CuNbO3 in C2/m, No. 12 by r²SCAN -> hull distance 32 meV/atom, cohesive energy 5.91 eV atom⁻¹, D_calc 4.93 g/cc
CaLaCuSe3 in Pnma, No. 62 by r²SCAN+rVV10 shifted to the HSE06 gap -> static index of refraction (electronic only) 2.75, ε∞ 7.55, refractive index at 589 nm 3.20, birefringence Δn at long wavelengths 0.049, birefringence at 589 nm 0.228, direct absorption edge (α = 1 μm⁻¹) 1.96 eV
K2AgAcF8 in P-1, No. 2 by r²SCAN shifted to the HSE06 gap -> refractive index at 589 nm in a direction 42° from the b axis 1.45, principal refractive index at 589 nm (axis inclined 36° to c) 1.66, 589 nm refractive index along an indicatrix axis inclined at 35° to a 1.70
ordered YAu2Ga1.5Al0.5 in P-4m2, No. 115 by r²SCAN -> elastic constant C11 152 GPa, elastic constant C12 76.1 GPa, elastic constant C13 102 GPa, elastic constant C33 149 GPa, elastic constant C44 38.0 GPa, elastic constant C66 29.2 GPa
Cs2SrS2O8 in R-3m by r²SCAN -> calculated band gap Eg 6.54 eV
Ta3AlC2(0001)/PtSe2(0001) by r²SCAN+rVV10 -> ideal work of separation 2.17 J/m², shortest interfacial contact distance 2.52 Å, work function of Ta3AlC2 minus that of PtSe2 -0.0682 eV
Sc2Ti2Sb2N in I4/mmm by r²SCAN -> electric field gradient Vzz at N 2.45 ×10²¹ V/m², EFG asymmetry parameter η at the N site 0.41, magnitude of the N quadrupole coupling constant 1.21 MHz, N NQR frequency ν_NQR (highest line) 1.03 MHz
P-43m Cu3NbSe4(100) on I41/amd TiO2(112) by r²SCAN+rVV10 -> ideal work of separation 0.357 J/m², shortest interfacial contact distance 1.89 Å, interface dipole 0.173 eV
La4Mg3Rh2 in P2/m by r²SCAN -> interband imaginary permittivity ε″ at 3 eV 9.7, interband imaginary permittivity ε″ at 5 eV 6.0
Ni24Ru3OsZn4 in Cmmm, No. 65, interstitial hydrogen atom by r²SCAN -> E_bind (single H interstitial) -0.06 eV, relaxation volume of one H interstitial 2.0 Å3, ΔM_tot of the cell on adding one H atom -0.58 μB, total moment difference M_tot(host) − M_tot(host + one H atom) 0.58 μB
ordered SrTe0.2Se0.8 in I4/m, No. 87 by r²SCAN+rVV10 and r²SCAN -> Fröhlich electron-phonon coupling parameter for holes 2.13, h⁺ polaron binding energy 52 meV, m_pol (holes) 1.1 m_0, mean LO phonon frequency ωLO 24 meV
Na8Sn4O11 in P1 by r²SCAN -> average Bader charge of Na 0.86 e, average Bader charge of Sn 2.14 e, average Bader charge of O -1.40 e
VMn2CoIr2Ga2 in P-4m2, No. 115 by r²SCAN -> formation energy -0.45 eV atom⁻¹
Au(110)/In2O3(110) contact by r²SCAN+rVV10 with HSE06 band edges (remark: this method failed a lab check: a barrier's change between two metals on one substrate) -> Schottky barrier height for electrons 0.175 eV, Schottky barrier height for holes 2.43 eV
YPt2GeSi in P4/nmm, No. 129 by r²SCAN -> electron occupation of the 4d subshell per yttrium atom 2.1, DOS-weighted average of E − EF over occupied Y 4d states -2.83 eV, electron occupation of the 5d subshell per platinum atom 9.0, DOS-weighted average of E − EF over occupied Pt 5d states -4.38 eV, electron occupation of the 4s subshell per germanium atom 1.4, DOS-weighted average of E − EF over occupied Ge 4s states -9.71 eV
Na2TlInSe4 in I-4, No. 82 by r²SCAN + spin-orbit coupling -> spin splitting ΔEVB 8 meV, linear spin-splitting coefficient for holes 0.15 eV Å, SOC-induced conduction-band spin splitting 0.00 meV